Computed values

When a-SiBN (atomic ratio Si:B:N = 10:75:15, 2.356 g/cm3) is calculated with r2SCAN+rVV10 (remark: a learned potential made the glass), the vibrational entropy at 300 K is 1.061 k_B per atom and the zero-point energy is 116 meV/atom.
When LiRh31 (Pm-3m) (element: Li) is calculated with r2SCAN, harmonic, at constant volume, the harmonic heat capacity at 298 K by r2SCAN is 746 J/(mol K).
When SiO2 (P21/c) is calculated with r²SCAN, the isochoric heat capacity (50 K) is 6.9 J/(mol K), the isochoric heat capacity (100 K) is 16.2 J/(mol K), the isochoric heat capacity (200 K) is 32.7 J/(mol K), the isochoric heat capacity (298 K) is 44.1 J/(mol K), the isochoric heat capacity (600 K) is 62.1 J/(mol K) and the isochoric heat capacity (1000 K) is 69.6 J/(mol K). Experiment gives SiO2 (quartz, P3121) a heat capacity of 45 J/(mol K) (293 K, nominal value of certified reference material).
When In4MnMgS8 (R3m) is calculated with r²SCAN, the vibrational entropy (50 K) is 46 J/(mol K), the vibrational entropy (100 K) is 140 J/(mol K), the vibrational entropy (200 K) is 309 J/(mol K), the vibrational entropy (298 K) is 433 J/(mol K), the vibrational entropy (600 K) is 665 J/(mol K) and the vibrational entropy (1000 K) is 841 J/(mol K).